With r2SCAN+rVV10 shifted to the HSE06 gap, we obtain for Rb$_{2}$CuCl$_{5}$ in I4mm, no. 107 an index of refraction at 589 nm for light polarized perpendicular to the c-axis of 1.32 and an index of refraction for c-polarized light (589 nm) of 0.98. Calculations on Ba$_{2}$InBi$_{2}$ in Cmc2$_{1}$, no. 36 with r2SCAN+rVV10 yield a mean atomic volume of 42 A^3/atom. Calculations on BaLiAs in Cmcm, no. 63 with optB86b-vdW yield a calculated band gap of 0.5 eV. Calculations on Ba$_{5}$Pt$_{2}$Sn in I4/mcm, no. 140 with r²SCAN yield a Fermi-level DOS including spin-orbit effects of 0.83 per eV per atom. Calculations on TaFeCoAl in F-43m with r²SCAN yield a formation energy per atom of -0.4 eV atom⁻¹. With GGA-PBEsol, we obtain for Y$_{3}$InO in Pm-3m, no. 221 a mean atomic volume of 21 A^3/atom. With HSE, we obtain for the complex formed by a H interstitial and a Ga antisite on the Zn site in InGaZnO$_{4}$ in P2/m, no. 10 (ordered alloy phase) (remark: at or just beyond a band edge in HSE06) a (+2/0) defect level above the top of the valence band of 3.15 eV and a (+2/0) defect level below the bottom of the conduction band of -0.17 eV. With r2SCAN with HSE06 band edges, we obtain for the O vacancy in AgBiCr$_{2}$O$_{8}$ in I-4, no. 82 (8g (0.12, 0.24, 0.42)) (remark: further charges may be stable; By its imaginary polar vibration the perfect crystal would distort at 0 K, and these numbers are for the undistorted form) an E$_{ZPL}$ (hole capture, initial charge +1) of 1.63 eV, a structural relaxation energy after a defect of charge +1 captures a hole of 0.85 eV, an average vibrational quantum for hole capture by a center of charge +1 of 48 meV, a Huang–Rhys factor S (lower bound, hole capture, q = +1) of 17.9, a classical barrier for nonradiative hole capture in charge state +1 of 0.18 eV and a PL peak position for radiative hole capture by the +1 charge state of 0.77 eV. Calculations on Mg$_{3}$RhAl$_{3}$Si$_{2}$ in P-62m, no. 189 with r²SCAN yield a V$_{zz}$ at the Mg nucleus of -0.70 ×10²¹ V/m², a magnesium electric field gradient (EFG) asymmetry parameter of 0.27, a size of the Mg NMR quadrupolar coupling C$_{Q}$ of 3.38 MHz, a highest nuclear quadrupole resonance frequency of magnesium of 0.999 MHz, a V$_{zz}$ at the Rh nucleus of 4.96 ×10²¹ V/m² and a rhodium electric field gradient (EFG) asymmetry parameter of 0.00. With r²SCAN, we obtain for Ba$_{2}$YInO$_{5}$ in Cmc2$_{1}$, no. 36 a Ba phonon band center of 107 cm^-1, an Y phonon band center of 184 cm^-1, an In phonon band center of 162 cm^-1 and an O phonon band center of 347 cm^-1. Calculations on an Al dopant on a Zn site in BaZn$_{2}$Si$_{2}$O$_{7}$ in Cmcm, no. 63 with HSE (remark: further charges may be stable) yield a (+1/0) defect level above the top of the valence band of 5.20 eV and a (+1/0) defect level below the bottom of the conduction band of 0.07 eV. Calculations on the (10-14) surface of Ca3(BO3)2 in R-3c with r²SCAN yield a γ$_{surf}$ of 0.8 J m-2.